First-principles data

P1 Pt5 Tl1 (#123), neutral N interstitial defect (N_{i}), supercell size: 28 atoms by r2SCAN → largest displacement of a host atom 0.644 Å